DFT results

CaGe2LaPd5 (space group P4/mmm, No. 123) was studied in DFT (r2SCAN), where its germanium 4s occupation number per atom equals 1.4, its normalized first moment of the occupied Ge 4s projected density of states about EF equals -9.33 eV, its germanium 4p occupation number per atom equals 3.1 and its normalized first moment of the occupied Ge 4p projected density of states about EF equals -3.44 eV.
C incorporated on the O sublattice in scheelite-type barium molybdate was studied in r2SCAN with HSE06 band edges (remark: further charges may be stable), where its no. of unpaired electrons for defect charge +4 equals 0.00, its no. of unpaired electrons for defect charge +2 equals 0.00, its no. of unpaired electrons for defect charge +1 equals 1, its no. of unpaired electrons for defect charge 0 equals 0.00, its no. of unpaired electrons for defect charge -1 equals 1 and its no. of unpaired electrons for defect charge -2 equals 0.00.
I-42m Cu2ZnSiTe4(001) on Fm-3m MgO(100) was studied in r2SCAN+rVV10 with HSE06 band edges, where its band offset VBM(film) − VBM(substrate) equals 2.68 eV and its band offset CBM(film) − CBM(substrate) equals -3.14 eV.
Within DFT (r2SCAN), Ni2PtTi2 (space group P4/mbm, No. 127) is found to have a R(450 nm) of 56 %, a R(550 nm) of 52 %, a R(633 nm) of 48 % and a R(650 nm) of 49 %.
Within DFT (r2SCAN), F6GeSn (space group C2/c, No. 15) is found to have a CBM effective mass of 0.92 m_0.
AlCuPdZn (space group P4mm, No. 99) was studied in DFT (r2SCAN), where its electrical resistivity at 300 K equals 6.5 μΩ·cm.
Ag incorporated on the Au sublattice in AuMn2S4 (space group Fd-3m, No. 227) (1 out of 4) was studied in HISS, where its density of states within about 0.4 eV of the Fermi energy equals 0.232 states/eV per atom, its spin polarization around the Fermi energy equals 99.34 %, its net magnetic moment of the simulation cell (spin only) equals 28 μB and its largest on-site spin moment equals 4.160 μB.
A neutral vacant S site in As2Ca15Mg6S12Sb4 (space group C2/m, No. 12) was studied in r2SCAN+rVV10, where its total magnetic moment change ΔM upon vacancy formation equals 0.00 μB.
Within DFT (r2SCAN), Ru2SnU2 (space group P4/mbm, No. 127) is found to have a uranium 6d occupation number per atom of 2.8, a normalized first moment of the occupied U 6d projected density of states about EF of -2.84 eV, a uranium 5f occupation number per atom of 2.9, a normalized first moment of the occupied U 5f projected density of states about EF of -0.96 eV, a ruthenium 4d occupation number per atom of 7.2 and a normalized first moment of the occupied Ru 4d projected density of states about EF of -2.52 eV.
Within HSE06 + SOC, electron transport in MgSe2Zn (space group P3m1, No. 156) is found to have a maximum power factor divided by relaxation time at room temperature of 1.5 ×10¹⁰ W/(m K² s), a maximum power factor divided by relaxation time at 600 K of 8.6 ×10¹⁰ W/(m K² s) and a maximum power factor divided by relaxation time at 900 K of 26 ×10¹⁰ W/(m K² s).
Within DFT (r2SCAN), Sr3Ir4Si4 (space group I-43m) is found to have a Vzz at the Sr nucleus of -17.1 ×10²¹ V/m², a η of the EFG at Sr of 0.00, a Sr quadrupolar coupling constant CQ (absolute value) of 126 MHz, a highest Sr NQR frequency of 21.1 MHz, a Vzz at the Si nucleus of -4.58 ×10²¹ V/m² and a η of the EFG at Si of 0.00.
Within DFT (r2SCAN), NaNd2O6Os (space group P2_1/c, No. 14) is found to have a site-averaged Os spin moment (incl. induced contributions) of 3 μB.
La incorporated on the Sr sublattice in O10Si3SrY2 (space group P-1, No. 2) (at the defect's most favorable μ limit) was studied in r2SCAN with HSE06 band edges (remark: further charges may be stable), where its defect formation energy of the +1 charge state for EF at the valence band edge equals -4.13 eV and its defect formation energy of the -1 charge state for EF at the valence band edge equals 7.72 eV.
CaAc2Si2 (space group P4/mbm) was studied in DFT (r2SCAN), where its Vzz at the Ca nucleus equals 0.88 ×10²¹ V/m², its η of the EFG at Ca equals 0.00, its Ca quadrupolar coupling constant CQ (absolute value) equals 0.870 MHz, its highest Ca NQR frequency equals 0.186 MHz, its Vzz at the Ac nucleus equals 23.3 ×10²¹ V/m² and its η of the EFG at Ac equals 0.15.
Within r2SCAN + SOC, electron transport in Au2CsF7 (space group C2/c, No. 15) is found to have an absolute Seebeck coefficient S(T = 900 K) at doping level N = 1e+18 cm⁻³ of -788 μV K⁻¹, an absolute Seebeck coefficient S(T = 900 K) at doping level N = 1e+19 cm⁻³ of -589 μV K⁻¹, an absolute Seebeck coefficient S(T = 900 K) at doping level N = 1e+20 cm⁻³ of -390 μV K⁻¹ and an absolute Seebeck coefficient S(T = 900 K) at doping level N = 1e+21 cm⁻³ of -187 μV K⁻¹.
Electron transport in CaGe2O5 (space group Pbam, No. 55) was studied in r2SCAN + SOC, where its absolute Seebeck coefficient S(T = 300 K) at doping level N = 1e+18 cm⁻³ equals -351 μV K⁻¹, its absolute Seebeck coefficient S(T = 300 K) at doping level N = 1e+19 cm⁻³ equals -166 μV K⁻¹ and its absolute Seebeck coefficient S(T = 300 K) at doping level N = 1e+20 cm⁻³ equals -47 μV K⁻¹.